DFT (r2SCAN) gives Cu3Au in P63/mmc a ρ × λ (worst axis) of 9.15 ×10⁻¹⁶ Ω m². DFT (r2SCAN) predicts that AgCY₂ in #166 has a ρ × λ (worst axis) of 27.8 ×10⁻¹⁶ Ω m² and a spin polarization of the current of 32 %. DFT (r2SCAN) gives RuInSn in P4/nmm a ρ × λ (worst axis) of 21.8 ×10⁻¹⁶ Ω m². DFT (r2SCAN) gives Pd₃RhTi₈ in #123 a ρ × λ (worst axis) of 29.3 ×10⁻¹⁶ Ω m². DFT (r2SCAN) predicts that AsCaSc in #139 has a ρ × λ (worst axis) of 121 ×10⁻¹⁶ Ω m² and a spin polarization of the current of 37 %. DFT (r2SCAN) gives Cu₂NiS₄Sb in #121 a ρ × λ (worst axis) of 83.2 ×10⁻¹⁶ Ω m². DFT (r2SCAN) gives Ti8S3 in C2/m a ρ × λ (worst axis) of 72.0 ×10⁻¹⁶ Ω m² and a spin polarization of the current of 1 %. r2SCAN+rVV10 predicts that La₆Pt₂SSe₃ in #12 has a ρ × λ (worst axis) of 50.2 ×10⁻¹⁶ Ω m². DFT (r2SCAN) gives Sc6CuAu5 in Cmmm a ρ × λ (worst axis) of 14.6 ×10⁻¹⁶ Ω m². DFT (r2SCAN) gives C₄Hf₈N in #166 a ρ × λ (worst axis) of 48.5 ×10⁻¹⁶ Ω m². DFT (r2SCAN) predicts that GdBCO (GdBCO) has a ρ × λ (worst axis) of 561 ×10⁻¹⁶ Ω m². DFT (r2SCAN) predicts that Cd₃Y in #63 has a ρ × λ (worst axis) of 20.0 ×10⁻¹⁶ Ω m².